DFT results

With r2SCAN meta-GGA, we obtain for tetragonal ScMgSi [P4/nmm, No. 129] a total magnetic moment per formula unit of 0.00 μB.

With r2SCAN meta-GGA, we obtain for monoclinic Hf<sub>3</sub>C<sub>2</sub>O [C2/m, No. 12] a magnetic moment of 0.00 μB/formula unit.

Calculations on cubic AuSnSb [P2<sub>1</sub>3, No. 198] with r2SCAN meta-GGA yield a total magnetization of 0.00 μB per formula unit.

With r2SCAN meta-GGA, we obtain for rhombohedral K<sub>2</sub>NpIr<sub>3</sub>O<sub>12</sub> [R-3m, No. 166] a magnetic moment per formula unit of 0.55 μB.

With r2SCAN meta-GGA, we obtain for tetragonal VMn<sub>4</sub>B<sub>3</sub> [I4/mcm, No. 140] a net moment per formula unit of 6.60 μB.

With HSE06 hybrid DFT, we obtain for Cs2AgAuCl6 [I4/mmm] a net magnetic moment of 0.00 μB/formula unit.

Calculations on tetragonal Mg<sub>3</sub>Rh<sub>5</sub>B<sub>2</sub> [P4/mbm, No. 127] with r2SCAN meta-GGA yield a net magnetic moment of 0.00 μB per formula unit.

With HSEsol, we obtain for tetragonal MgZn<sub>3</sub>Se<sub>4</sub> [I-42m, No. 121] a net moment per formula unit of 0.00 μB.

Calculations on orthorhombic AlSbO<sub>4</sub> [Cmmm, No. 65] with optB86b-vdW yield a net moment of 0.00 μB/formula unit.

Calculations on GaGeTe2 [P3m1] with r2SCAN+D4 yield a net magnetic moment of 0.00 μB/formula unit.

Calculations on HfTi4MnNi6 [P-3m1] with DFT (PBE) yield a net magnetic moment of 0.1 μB per formula unit.

With HSE06 hybrid DFT, we obtain for trigonal GaCrV<sub>3</sub>MoO<sub>9</sub> [P321, No. 150] (remark: the magnetic order is undecided) a total spin moment per formula unit of 0.00 μB.